Calculated properties

With r²SCAN, we obtain for orthorhombic ZrFeCo (#74) a cell volume of 173.4 Å³ and a number of formula units Z of 4. Calculations on monoclinic Mo<sub>3</sub>Sb<sub>2</sub>O<sub>12</sub> (#14) with HSE yield a cell volume (68 atoms) of 1037 Å³. With SCAN+rVV10, we obtain for cotunnite-type CaH2 (Pnma) a cell volume (Z = 4) of 140.4 Å³ and a volume per atom of 11.70 Å³. With PET-OMAD-S+D3(BJ) (machine-learned potential), we obtain for triclinic LiCuInAlTeS<sub>3</sub> (#1) a cell volume (8 atoms) of 169.3 Å³ and a volume per atom of 21.16 Å³.